Compound & Symmetry & System & Method & Remark & Result \\
\hline
LuO$_3$Y & No. 62 & ε$_{biax}$ = +1.5% in the (001) plane & r2SCAN meta-GGA & - & calculated lowest direct bandgap 4.911 eV \\
K4P2S6 & P21/c & - & r2SCAN with spin–orbit coupling & - & r2SCAN band gap with spin-orbit coupling 3.41 eV \\
AlCa$_4$Sn$_3$ & No. 140 & - & r2SCAN meta-GGA & - & ρ × λ (worst axis) 137 ×10⁻¹⁶ Ω m² \\
cubic NbN(100) on a hexagonal TaB$_2$(0001) substrate, lattice match 3 & - & - & r2SCAN+rVV10 & - & interfacial work of separation 3.47 J m⁻²; shortest interfacial contact distance 2.14 Å; ΔΦ (NbN relative to TaB$_2$) -1.72 eV \\
OSnTi$_2$ & No. 65 & - & DFT (PBEsol) & - & lowest Γ-point phonon frequency excluding acoustic modes (imaginary reported as negative) 95.23 cm⁻¹ \\
CsH$_2$P & No. 44 & - & r2SCAN+rVV10 & - & distance between the nearest phosphorus and hydrogen atoms 1.43 Å; distance between the nearest cesium and hydrogen atoms 3.10 Å \\
HfAuIn & F-43m & holes & HSE06 with spin–orbit coupling & - & highest power factor normalised by the relaxation time at 300 K 9.2 ×10¹⁰ W/(m K² s); highest power factor normalised by the relaxation time at 600 K 23 ×10¹⁰ W/(m K² s); highest power factor normalised by the relaxation time at 900 K 41 ×10¹⁰ W/(m K² s) \\
GeTiV & No. 129 & - & PET-MAD-S 1.6 (machine-learned potential) & - & lowest Γ-point phonon frequency excluding acoustic modes (imaginary reported as negative) 119.3 cm⁻¹ \\
Pu2TcAu & P4/mmm & - & r2SCAN meta-GGA & - & ω$_p$ 3.78 eV; root-mean-square Fermi velocity 3.00 ×10⁵ m/s; ρ$_{0λ}$ product 13.6 ×10⁻¹⁶ Ω m²; smallest intraband plasma frequency 3.28 eV; maximum plasma energy ħω_p 4.00 eV; figure of merit ρλ along the optimal transport axis 12.1 ×10⁻¹⁶ Ω m² \\
F$_6$HfV & No. 225 & keeping the HfNbF$_6$ lattice & DFT (PBEsol) & - & lowest Γ-point phonon frequency excluding acoustic modes (imaginary reported as negative) 85.81 cm⁻¹ \\
CuIr$_2$Sc$_4$ & No. 166 & - & r2SCAN meta-GGA & - & average volume of scandium atoms by Bader partitioning 11.4 Å3; average volume of iridium atoms by Bader partitioning 33.6 Å3; average volume of copper atoms by Bader partitioning 17.7 Å3 \\
Bi2MnTe4 & R-3m & - & optB88-vdW & - & bulk modulus K 32 GPa \\
CsHSn & No. 40 & - & r2SCAN meta-GGA & without LO-TO splitting & highest optical phonon frequency at Γ 1567 cm⁻¹ \\
Bi$_2$SbTe$_3$ & No. 164 & 121Sb Mössbauer resonance & r2SCAN+rVV10 & - & antimony isomer shift referenced to InSb -6.22 mm/s; antimony nuclear quadrupole coupling e²Qq 0.31 mm/s \\
AuS$_2$Sb$_2$ & No. 11 & - & r2SCAN+rVV10 & - & elastic constant C$_{46}$ 12.3 GPa \\
CrPaTe$_4$ & No. 12 & - & r2SCAN+rVV10 & - & conduction-band effective mass 13.00 mₑ \\
aktashite (As$_4$Cu$_6$Hg$_3$S$_{12}$) & - & Hg vacancy & HSE06 hybrid DFT & - & (0/−) level relative to the valence band maximum 0.04 eV; (0/−) level's depth below the conduction band minimum 1.21 eV; (−/2−) level relative to the valence band maximum 0.16 eV; (−/2−) level's depth below the conduction band minimum 1.09 eV \\
CuSn$_4$Sr & No. 11 & - & r2SCAN meta-GGA & - & average volume of strontium atoms by Bader partitioning 20.3 Å3; average volume of copper atoms by Bader partitioning 16.3 Å3; average volume of tin atoms by Bader partitioning 30.2 Å3 \\
La$_4$O$_4$Se$_4$Ti & No. 12 & - & r2SCAN shifted to the HSE06 gap & - & calculated onset–gap separation (E$_{onset}$ − E$_{gap}$) 0.07 eV; direct absorption onset at α = 10 μm⁻¹ 2.14 eV; η$_{max}$ of an ideal 0.5 μm thick solar cell (direct transitions only) 29.1 % \\
PbP2Te4 & R-3m & - & r2SCAN+rVV10 & - & formation energy per atom 0.05 eV atom⁻¹ \\
CdMg$_3$Te$_4$ & No. 215 & antisite Cd on the Te sublattice & r2SCAN+rVV10 with HSE06 band edges & - & zero-phonon energy for hole capture at a centre of charge +1 1.44 eV; lattice reorganization energy λ (h⁺ capture, initial q = +1) 0.71 eV; luminescence band maximum for radiative capture of a hole by the defect with charge +1 0.73 eV; FWHM at 300 K of the luminescence from hole capture by a centre of charge +1 0.46 eV \\
TiNbCu2Si4 & P4mm & - & r2SCAN meta-GGA & - & imaginary part of the interband dielectric function at 3 eV 19; imaginary part of the interband dielectric function at 5 eV 14 \\
CaS$_4$Sn$_3$ & No. 6 & - & r2SCAN+rVV10 & - & m*$_{DOS}$,h 0.36 mₑ; valence band effective density of states N$_v$ at 300 K 5.4e+18 cm^-3; E(VB) − E(VB−1) 0.31 eV \\
C$_9$H$_{18}$N$_4$O$_6$ & No. 1 & - & r2SCAN+rVV10 & - & elastic constant C$_{24}$ 2.8 GPa; elastic constant C$_{25}$ 1.3 GPa; elastic constant C$_{26}$ -3.9 GPa; elastic constant C$_{34}$ 0.5 GPa; elastic constant C$_{35}$ 0.9 GPa; elastic constant C$_{36}$ -4.8 GPa \\
Be2TeS & I-42d & - & r2SCAN meta-GGA & signs depend on the cell's orientation & electronic contribution to the Pockels coefficient r$_{63}$ 0.36 pm/V; electronic contribution to the Pockels coefficient r$_{41}$ 0.36 pm/V \\
Cs2H2SiP4O14 & P-1 & - & r2SCAN meta-GGA & - & number of electrons in occupied 5p states per Cs atom 6.0; occupied Cs 5p band centre relative to the VBM -5.62 eV; number of electrons in occupied 1s states per H atom 0.4; occupied H 1s band centre relative to the VBM -8.20 eV; number of electrons in occupied 3p states per Si atom 1.0; occupied Si 3p band centre relative to the VBM -7.08 eV \\
MgSSeZn & No. 156 & Tm-for-Zn substitution, growth conditions giving the lowest defect formation energy & r2SCAN with HSE06 band edges & - & formation energy with the Fermi level at midgap 0.01 eV \\
K$_3$SSe$_3$Ta & No. 8 & - & HSEsol & - & calculated lowest direct bandgap 3.589 eV; harmonic average of the effective mass of holes over crystal directions 1.284 mₑ \\
cubic AlSb(110) on an orthorhombic SrCaSi(100) substrate & - & - & r2SCAN+rVV10 & - & interfacial work of separation 1.17 J m⁻²; shortest interfacial contact distance 2.32 Å; dipole potential step across the interface 2.47 eV \\
MnRh6SiAs3 & P-6m2 & - & r2SCAN meta-GGA & - & ρ × λ (worst axis) 20.1 ×10⁻¹⁶ Ω m²; current spin polarisation P 1 % \\
Bi$_2$S$_5$Sr$_2$ & No. 164 & - & HSE06 hybrid DFT & - & calculated band gap 1.79 eV \\
B$_2$O$_5$Te & No. 15 & - & HSE06 hybrid DFT & - & calculated E$_g$^dir 5.06 eV; calculated electronic band gap E$_g$ with SOC included 4.96 eV; calculated smallest same-k valence-to-conduction gap with SOC 5.03 eV \\